First-principles data

CrNiSe2 (No. 164)
functional: PBE
magnetic moment per formula unit: 2.15 μB

TiNb7 (No. 139)
functional: r²SCAN
magnetic moment per formula unit: 0.00 μB

Ba2AlSbO6 (No. 225)
functional: HSE06
magnetic moment per formula unit: 0.00 μB

MnRhIr (No. 107)
functional: r²SCAN
magnetic moment per formula unit: 0.00 μB

ZnHfN2 (No. 26)
functional: r²SCAN
magnetic moment per formula unit: 0.00 μB

KSrCaNF2 (No. 160)
functional: r²SCAN
magnetic moment per formula unit: 0.00 μB

Y3IrGe2 (No. 63)
functional: r²SCAN
magnetic moment per formula unit: 0.00 μB

ScRh2Te4 (C2/m)
functional: r²SCAN
magnetic moment per formula unit: 0.00 μB

SrBeSi2N4 (No. 190)
functional: PBE
magnetic moment per formula unit: 0.00 μB

NaLaVO4 (No. 129)
functional: HSE06
remark: not the ground state
magnetic moment per formula unit: 1.00 μB

ZnV4S8 (F-43m)
functional: r²SCAN
magnetic moment per formula unit: 6.00 μB

Pt2HfGe (No. 194)
functional: r²SCAN
magnetic moment per formula unit: 0.00 μB

Fe3Co (No. 65)
functional: LDA
magnetic moment per formula unit: 8.94 μB

ThCr2Si2-type BaNi2As2
functional: PBEsol
magnetic moment per formula unit: 0.00 μB

orthorhombic Cu3AsS4
functional: r²SCAN
magnetic moment per formula unit: 0.00 μB

V3CS2 (No. 166)
functional: PBEsol
magnetic moment per formula unit: 0.00 μB